DFT results

Compound & Symmetry & System & Functional & Remark & Result \\
\hline
calcium monoaluminate & P2$_1$/m, no. 11 & Al$_{i}$ & r2SCAN with HSE06 band edges & - & transition level ε(2+/3+) measured from the VBM 3.16 eV; transition level ε(2+/3+) measured down from the CBM 3.72 eV; transition level ε(1+/2+) measured from the VBM 4.06 eV; transition level ε(1+/2+) measured down from the CBM 2.82 eV; transition level ε(0/1+) measured from the VBM 6.03 eV; transition level ε(0/1+) measured down from the CBM 0.85 eV \\
Ge2BiSe3 & C2/m & - & rev-vdW-DF2 & doubtful: the gap is so narrow that the bands may be crossed or inverted & calculated direct band gap 0.473 eV \\
CuGaAl2 & Cmcm & - & r2SCAN meta-GGA & - & absorptive part of the interband relative permittivity at 3 eV 12; absorptive part of the interband relative permittivity at 5 eV 3.9 \\
Cd$_5$S$_3$Se$_2$ & Imm2, no. 44 & - & HSE06 hybrid DFT & - & calculated widest band gap in the vicinity of the Fermi level 1.674 eV; calculated energy gap between occupied and unoccupied states 1.674 eV \\
Sn$_2$OF$_5$ & C2/m, no. 12 & - & r2SCAN meta-GGA & - & average static dielectric constant 12.2; average polar optical phonon (POP) energy 40 meV; average phonon energy 35 meV \\
WNiRhPt & I-4m2 & - & r2SCAN meta-GGA & - & small-sphere absorption in water over the 400–700 nm range 5.9 μm²/μm³; small-sphere absorption in water over the 700–1350 nm range 3.3 μm²/μm³ \\
CaY$_4$S$_6$ & Cmcm, no. 63 & - & r2SCAN meta-GGA & - & electric field gradient V$_{zz}$ at Ca 3.21 ×10²¹ V/m²; (V$_{xx}$ − V$_{yy}$)/V$_{zz}$ at the Ca site 0.43; magnitude of e²qQ/h at the Ca site 3.17 MHz; highest ν$_{NQR}$(Ca) 0.666 MHz \\
Nb2NiSe2S4 & C2/m & - & r2SCAN + spin-orbit coupling & The undoped crystal's own electrons and holes change the coefficient by 10 μV/K or more up to 10²¹ per cm³ at 300 K, up to 10²¹ at 600 K and up to 10²¹ at 900 K, and the second set's often at heavier doping and lower temperature too. Those values, of which some even have their sign reversed, hang on the overlap, and on giving electrons and holes the same relaxation time. r2SCAN can close a real gap. HSE06 gives these bands no gap & intrinsic thermopower at 300 K with a scattering rate proportional to the density of states -17 μV/K; intrinsic thermopower at 600 K with a scattering rate proportional to the density of states -23 μV/K; intrinsic thermopower at 900 K with a scattering rate proportional to the density of states -19 μV/K \\